Calculated properties

Co (space group Fm-3m) by GGA-PBE → unit cell volume 43.61 Å³, number of atoms in the cell 4
Tl4TeSe5 (space group P-1) by r2SCAN+rVV10 → cell volume V 594.0 Å³, number of formula units Z 2
SnHg2ZnTe4 (space group R3m) by HSE → unit cell volume (hexagonal axes) 867.6 Å³, number of atoms in the cell 24
Sr5Ag2O8 (space group I4/mmm) by r²SCAN → conventional cell volume (Z = 2) 449.4 Å³
skutterudite RhSb3 by r²SCAN → unit cell volume 807.2 Å³, number of atoms in the cell 32
Sc5N4 (space group R-3m) by vdW-DF3-opt2 → volume of the conventional unit cell (hexagonal axes, 27 atoms) 345.1 Å³, volume per atom 12.78 Å³
NbWRu6Si4 (space group I4/mmm) by r²SCAN → unit cell volume (24 atoms) 318.2 Å³, volume per atom 13.26 Å³
CaNb3O6 (space group P6_322) by r²SCAN → cell volume V 268.6 Å³, number of atoms in the cell 20
In2GaSe3 (space group Cm) by PBE+D3(BJ) → unit-cell volume (24 atoms) 663.2 Å³
MgCO3·5H2O (space group P-1) by r2SCAN+rVV10 → cell volume (Z = 2) 313.2 Å³
Ga4Y3N7 (space group R3m) by HSE → conventional cell volume (hexagonal axes, 42 atoms) 594.2 Å³
MoPdSe4 (space group P2_1/c) by HSE (remark: doubtful: a missing or small moment may come from starting with too little spin, or none) → unit cell volume (Z = 2) 230.4 Å³
TlNbS2 (space group P6_3/mmc) by r²SCAN → volume of the unit cell 166.6 Å³, number of atoms in the cell 8
Nb4Sn3 (space group I4/mmm) by PET-OMat-S (machine-learned potential) → conventional cell volume (14 atoms) 278.8 Å³
FeBi2F8 (space group C2/m) by HSE → cell volume V 328.9 Å³, number of atoms in the cell 22
LaScPt2 (space group Amm2) by r²SCAN → unit-cell volume (Z = 2) 176.0 Å³
Cs2TlBiS3 (space group P-1) by r2SCAN+rVV10 → conventional cell volume (56 atoms) 2004 Å³
Sn3As4 (space group P-43m) by r²SCAN → unit cell volume 196.8 Å³, number of atoms in the cell 7
InNbO4 (space group Pnc2) by GGA-PBEsol → unit cell volume 145.1 Å³, number of formula units Z 2
Sn2O (space group P-3m1) by MACE-MPA-0 (machine-learned potential) → unit-cell volume 61.05 Å³, number of formula units Z 1
Heusler Ru2MnGa (space group Fm-3m) by AM05 → conventional cell volume (Z = 4) 205.9 Å³
Ti3Ir2CuGa2Al (space group Amm2) by r²SCAN → volume of the conventional unit cell 265.4 Å³, number of atoms in the cell 18
BaSnS3 (space group C222_1) by r2SCAN+rVV10 → volume of the unit cell 572.0 Å³, number of atoms in the cell 20
NaAgO2 (space group C2/m) by MS-PBEl → unit-cell volume 109.4 Å³, number of formula units Z 2, volume per atom 13.68 Å³
CaBiO2Cl (space group P2_1/m) by r2SCAN+D3(BJ) → conventional cell volume 194.1 Å³, number of atoms in the cell 10
SiSe (space group Cmc2_1) by r2SCAN+D4 → conventional cell volume (Z = 4) 196.9 Å³
Ba2YNbO6 (space group Fm-3m) by r2SCANh → unit cell volume 601.6 Å³, number of formula units Z 4, volume per atom 15.04 Å³
Rb3Mg2I2Br5 (space group I4/mmm) by r2SCAN+rVV10 → unit-cell volume (24 atoms) 802.3 Å³
BaFe2OSe2 (space group P4/mmm) by r²SCAN → cell volume V (Z = 1) 118.7 Å³
Zn5CdS2Se4 (space group P1) by Stillinger-Weber (force field) → conventional cell volume 271.6 Å³, number of atoms in the cell 12, volume per atom 22.64 Å³
PdIn2 (space group Fm-3m) by GGA-PBEsol → cell volume (Z = 4) 256.8 Å³, volume per atom 21.40 Å³
Rb5PaSe5 (space group C2/m) by r2SCAN+rVV10 → cell volume (Z = 2) 834.2 Å³, volume per atom 37.92 Å³